According to r2SCAN+U, Co2O(PO4) (C2/c) (at 600 K) has a lattice thermal conductivity κ_L in the a direction of 4.0 W/mK, a lattice thermal conductivity along [010] of 3.7 W/mK and a κ_lat (c axis) of 3.2 W/mK.